Calculated properties

- Cs$_3$Rb$_2$PuO$_6$ in C2/m: r²SCAN+U 5p-projected electron count per Cs site in the occupied bands 5.9, band center ε_5p − E$_{VBM}$ of occupied Cs states -7.85 eV, 4p-projected electron count per Rb site in the occupied bands 6.0, band center ε_4p − E$_{VBM}$ of occupied Rb states -9.74 eV, 6d-projected electron count per Pu site in the occupied bands 1.7, band center ε_6d − E$_{VBM}$ of occupied Pu states -2.43 eV